Calculated properties

## HfNiGe (space group P63mc)
r2SCAN meta-GGA results
density: 11.06 g/cm³
energy above competing phases: 36 meV/atom
cohesive energy: 5.73 eV/atom
states at Fermi level: 0.19 per eV per atom

## CsSbO2 (space group Pbcm)
r2SCAN+rVV10 results
density: 5.03 g/cm³
energy above competing phases: 19 meV/atom
cohesive energy: 3.98 eV/atom

## AuAlS2 (gold aluminum sulfide) (space group I-42d)
r2SCAN+rVV10 results
density: 5.81 g/cm³
cohesive energy: 4.12 eV/atom

## Ba2CoInO5 (barium cobalt indium oxide) (space group Imma)
r2SCAN+U results
density: 6.21 g/cm³
energy above competing phases: -54 meV/atom

## Ti5Sn3S (space group P63/mcm)
r2SCAN meta-GGA results
density: 6.49 g/cm³
energy above competing phases: -32 meV/atom
cohesive energy: 4.72 eV/atom
states at Fermi level: 0.61 per eV per atom

## Be2SeI2 (space group I-4m2)
r2SCAN meta-GGA results
density: 4.41 g/cm³
energy above competing phases: 43 meV/atom
cohesive energy: 3.26 eV/atom

## ZnBeSi2O6 (space group C222)
r2SCAN meta-GGA results
density: 3.60 g/cm³
energy above competing phases: 111 meV/atom
cohesive energy: 5.81 eV/atom

## Mn-Be compound MnBe2 (space group Fd-3m)
DFT (PBE) results
density: 4.72 g/cm³
energy above competing phases: 12 meV/atom
cohesive energy: 4.03 eV/atom
states at Fermi level: 0.70 per eV per atom
expt.: MnBe2 (P63/mmc): density = 4.494 g/cm³ (X-ray density)

## Sn3As4 (tin arsenide) (space group I-43d)
DFT (PBE) results
density: 5.445 g/cm³
mean distance to the nearest neighbour: 2.685 Å
lattice constant a: 9.283 Å
shortest distance from Sn to another atom: 2.685 Å

## RuCuZn2 (space group Fm-3m)
r2SCAN meta-GGA results
density: 9.53 g/cm³
cohesive energy: 3.34 eV/atom
states at Fermi level: 0.25 per eV per atom

## LiReO4 (lithium perrhenate) (space group P-421m)
r2SCAN meta-GGA results
density: 6.61 g/cm³
energy above competing phases: 89 meV/atom
cohesive energy: 5.32 eV/atom
expt.: LiReO4 (phase not stated): density = 4.61 g/cm³

## TeS2 (tellurium disulfide) (space group C2)
r2SCAN+rVV10 results
density: 3.94 g/cm³
energy above competing phases: 53 meV/atom
cohesive energy: 2.83 eV/atom

## Cs5Mn2O6 (cesium manganese oxide) (space group C2/m)
r2SCAN meta-GGA results
density: 4.58 g/cm³
cohesive energy: 3.77 eV/atom

## CrO3 (chromium trioxide) (space group Ama2)
r2SCAN meta-GGA results
density: 2.82 g/cm³
cohesive energy: 4.64 eV/atom
expt.: density = 2.82 g/cm³ (orthorhombic, X-ray), cohesive energy = 1733.6 kJ/mol (298.15 K, atomisation enthalpy at 298 K)

## BiReO4 (bismuth rhenium oxide) (space group Cmcm)
DFT (PBE) results
density: 9.25 g/cm³
energy above competing phases: 9 meV/atom
cohesive energy: 5.27 eV/atom
states at Fermi level: 0.19 per eV per atom

## CsBa2Br5 (cesium barium bromide) (space group I4/mcm)
r2SCAN+rVV10 results
density: 4.58 g/cm³
energy above competing phases: 24 meV/atom
cohesive energy: 3.99 eV/atom
expt.: CsBa2Br5 (P21/c): density = 4.48 g/cm³ (single crystal, Eu-doped)